Simulation summary

Q: What does r2SCAN+rVV10 give for Cs3GeSe3 (C2/c)?
A: The effective hole mass parallel to a is 1.2 m0, the hole effective mass along the b axis is 2.2 m0 and the out-of-plane hole effective mass (⊥ ab) is 3.2 m0.

Task: estimate the r2SCAN result for HgWO₃F₂ (P2₁/m).
Answer: effective hole mass parallel to a 2.1 m0, hole effective mass along the b axis 5.9 m0 and out-of-plane hole effective mass (⊥ ab) 12 m0

Q: What does r2SCAN+U+rVV10 give for CoS2O6F2 (P-3)?
A: The hole eff. mass (ab plane) is 4.2 m0.

Task: estimate the r2SCAN+U result for KCuVCl₅ (C2/c).
Answer: hole effective mass along the b axis 1.7 m0, hole effective mass at 16° from [101] 2.1 m0 and hole effective mass at 9° from [101̄] 4.3 m0